We ran r2SCAN meta-GGA on HfSc2CaS6 (R3) and found that its magnitude of the Hf quadrupole coupling constant is 38.7 MHz and its highest zero-field quadrupole resonance frequency of the Hf nuclei is 8.28 MHz.
We ran r²SCAN+U on VSbO2Cl (P21/m) and found that its magnitude of the Sb quadrupole coupling constant is 441 MHz, its highest zero-field quadrupole resonance frequency of the Sb nuclei is 123 MHz, its Cl-site Vzz is 9.20 ×10²¹ V/m², its electric field gradient asymmetry η at the chlorine nucleus is 0.03, its magnitude of the Cl quadrupole coupling constant is 18.2 MHz and its highest zero-field quadrupole resonance frequency of the Cl nuclei is 9.09 MHz.
When C16H20N2OS (P-1) is calculated with r²SCAN+rVV10, the magnitude of the S quadrupole coupling constant is 35.0 MHz and the highest zero-field quadrupole resonance frequency of the S nuclei is 19.8 MHz.
When Nb3Ba5O3F20 (P63/m) is calculated with r2SCAN meta-GGA, the magnitude of the O quadrupole coupling constant is 2.41 MHz and the highest zero-field quadrupole resonance frequency of the O nuclei is 0.719 MHz.
When Ga2Cu4Sc (R-3m) is calculated with r2SCAN meta-GGA, the magnitude of the Ga quadrupole coupling constant is 5.62 MHz and the highest zero-field quadrupole resonance frequency of the Ga nuclei is 2.81 MHz.
We ran r2SCAN meta-GGA on RuSrF5 (C2/c) and found that its magnitude of the Ru quadrupole coupling constant is 185 MHz and its highest zero-field quadrupole resonance frequency of the Ru nuclei is 51.5 MHz.
We ran r2SCAN meta-GGA on RuMgLa (Cmce) and found that its magnitude of the Mg quadrupole coupling constant is 14.2 MHz, its highest zero-field quadrupole resonance frequency of the Mg nuclei is 4.09 MHz, its Ru-site Vzz is 15.2 ×10²¹ V/m², its electric field gradient asymmetry η at the ruthenium nucleus is 0.34, its magnitude of the Ru quadrupole coupling constant is 169 MHz and its highest zero-field quadrupole resonance frequency of the Ru nuclei is 49.6 MHz.
We ran r2SCAN meta-GGA on MnScSi (P-62m) and found that its magnitude of the Mn quadrupole coupling constant is 18.8 MHz and its highest zero-field quadrupole resonance frequency of the Mn nuclei is 5.15 MHz.
We ran r2SCAN meta-GGA on AgZr2Mg2 (I4/mmm) and found that its magnitude of the Zr quadrupole coupling constant is 2.10 MHz, its highest zero-field quadrupole resonance frequency of the Zr nuclei is 0.629 MHz, its Ag-site Vzz is 2.34 ×10²¹ V/m² and its electric field gradient asymmetry η at the silver nucleus is 0.00.
We ran r2SCAN meta-GGA on TiPdCuAu (I-4m2) and found that its magnitude of the Pd quadrupole coupling constant is 86.4 MHz, its highest zero-field quadrupole resonance frequency of the Pd nuclei is 25.9 MHz, its Cu-site Vzz is -0.07 ×10²¹ V/m², its electric field gradient asymmetry η at the copper nucleus is 0.00, its magnitude of the Cu quadrupole coupling constant is 0.384 MHz and its highest zero-field quadrupole resonance frequency of the Cu nuclei is 0.192 MHz.
When NbAuGa2 (P4/mmm) is calculated with r2SCAN meta-GGA, the magnitude of the Ga quadrupole coupling constant is 38.2 MHz and the highest zero-field quadrupole resonance frequency of the Ga nuclei is 19.2 MHz.
When Co4DyB4 (P42/nmc) is calculated with r2SCAN meta-GGA, the magnitude of the B quadrupole coupling constant is 0.586 MHz and the highest zero-field quadrupole resonance frequency of the B nuclei is 0.297 MHz.